DFT results

La4N2S3 [C2/c] / r2SCAN / band gap pressure coefficient -20.2 meV/GPa / computed volumetric deformation potential of the energy gap 1.37 eV / computed V(∂Eg^dir/∂V) 1.29 eV / modulus of hydrostatic compression 67.9 GPa